DFT results

With r2SCAN + SOC, we obtain for LaCrFeP2 [I-4m2] a MAE/V of 1.76 MJ/m³, a magnetocrystalline anisotropy energy of 0.46 meV per magnetic atom, a magnetic anisotropy field HK of 8.7 T, a magnetic hardness parameter κ of 2.92, a theoretical maximum energy product of 51 kJ/m³ and a spin magnetization of 0.51 T.
Calculations on Sc3Co2Pt [P4/mmm] with r2SCAN + SOC yield a MAE/V of -0.20 MJ/m³, a magnetocrystalline anisotropy energy of -0.060 meV per magnetic atom and a spin magnetization of 0.10 T.
With r2SCAN + SOC, we obtain for K4MnO4 [P-1] a MAE/V of 0.025 MJ/m³, a magnetocrystalline anisotropy energy of 0.025 meV per magnetic atom and a spin magnetization of 0.21 T.
With r2SCAN + SOC, we obtain for Co5Ni [Cm] a MAE/V of 0.40 MJ/m³, a magnetocrystalline anisotropy energy of 0.027 meV per magnetic atom, a magnetic anisotropy field HK of 0.57 T, a magnetic hardness parameter κ of 0.40, a theoretical maximum energy product of 541 kJ/m³ and a spin magnetization of 1.76 T.
Calculations on ScVSn [P4/nmm] with r2SCAN + SOC yield a MAE/V of 0.67 MJ/m³ and a magnetocrystalline anisotropy energy of 0.26 meV per magnetic atom.
Calculations on YTa₂Co₉ [R-3m, no. 166] with r2SCAN + SOC yield a MAE/V of 4.32 MJ/m³, a magnetocrystalline anisotropy energy of 0.47 meV per magnetic atom, a magnetic anisotropy field HK of 11 T, a magnetic hardness parameter κ of 2.28, a theoretical maximum energy product of 208 kJ/m³ and a spin magnetization of 1.02 T.
With r2SCAN + SOC, we obtain for MAB phase Mn₂AlB₂ a MAE/V of 0.24 MJ/m³ and a magnetocrystalline anisotropy energy of 0.037 meV per magnetic atom.
With r2SCAN + SOC, we obtain for Ca₂MnP₂ [Ibam, no. 72] a MAE/V of 0.030 MJ/m³ and a magnetocrystalline anisotropy energy of 0.021 meV per magnetic atom.
Calculations on V₆Mn₅Ge [Immm, no. 71] with r2SCAN + SOC yield a MAE/V of 0.044 MJ/m³ and a magnetocrystalline anisotropy energy of 0.0041 meV per magnetic atom.
With r2SCAN + SOC, we obtain for Ti2In [Cmcm] a MAE/V of 0.13 MJ/m³ and a magnetocrystalline anisotropy energy of 0.022 meV per magnetic atom.
With r2SCAN + SOC, we obtain for BaLa₂IrO₆(O₂) [P2/m, no. 10] a MAE/V of 3.58 MJ/m³ and a magnetocrystalline anisotropy energy of 3.7 meV per magnetic atom.
With r2SCAN + SOC, we obtain for SrMnF6 [R-3m] a MAE/V of -0.085 MJ/m³, a magnetocrystalline anisotropy energy of -0.052 meV per magnetic atom and a spin magnetization of 0.35 T.